{"formula": "CaPuTe₂", "sg": "#164", "xc": "r²SCAN+rVV10", "⟨q_Bader⟩(Ca) [e]": 1.47, "⟨q_Bader⟩(Pu) [e]": 1.34, "⟨q_Bader⟩(Te) [e]": -1.40}